Simulation summary

[r2SCAN+rVV10] IrNi3Te8 [C2/m, no. 12] (remark: metallic, and in good metals electrons carry most of the heat): B/G ratio = 1.88, vl = 3.30 km s⁻¹, transverse sound velocity = 1.84 km s⁻¹, average speed of sound = 2.05 km s⁻¹, characteristic Debye temperature Θ = 214 K, lower limit of lattice thermal conductivity = 0.48 W/(m·K)